Computed values

Calculations on Ca2Nd2O3N (R-3m, No. 166) with DFT-r2SCAN (remark: 4f moments left out) yield a total magnetic moment per formula unit of 0.00 μB. With SCAN, we obtain for β-Ti3Au a total magnetic moment per formula unit of 0.00 μB. With rVV10, we obtain for MnPd (Pm-3m, No. 221) (remark: in its own antiferromagnetic order) a total spin moment per formula unit of 0.00 μB. Calculations on UGeO4 (I41/amd, No. 141) with DFT-HSE06 (remark: other calculations of this phase find no net moment) yield a total magnetic moment per formula unit of 2.00 μ_B. Calculations on Hf2V2CN3 (Pmm2) with DFT-HSE06 (remark: another spin order may be lower) yield a total magnetic moment per formula unit of 4.02 μ_B. With HSEsol, we obtain for W2VSnS8 (Imm2, No. 44) (remark: another spin order may be lower) a magnetic moment per formula unit of 1.09 μB. With PBEsol+U, we obtain for GdLi2Au3 (P4/mmm, No. 123) (remark: another spin order may be lower) a total magnetic moment per formula unit of 7.43 μB. Calculations on Co3Pt3Ni2 (Pmm2, No. 25) with LAK (remark: another spin order may be lower) yield a total magnetic moment per formula unit of 8.99 μB. With LDA (VWN), we obtain for Cr5Ru3 (Cmmm, No. 65) a net magnetic moment of 0.00 μB/formula unit. Calculations on alpha-BaTi(PO4)2 with r²SCAN+rVV10 yield a total magnetic moment per formula unit of 0.00 μ_B. Calculations on Ni12In3Sb (P4/mmm) with DFT-r2SCAN yield a magnetic moment per formula unit of 0.00 μB. With DFT-PBEsol, we obtain for Pd2RhSbTe2 (Pnma, No. 62) a magnetic moment of 0.00 μB/formula unit.